Computed values

With r²SCAN+rVV10, we obtain for AgSbP2S6 (P-1) an exfoliation energy without relaxing the layer of 19.7 meV/Å², a layer spacing in the crystal of 5.97 Å and a shortest contact between layers of 3.39 Å.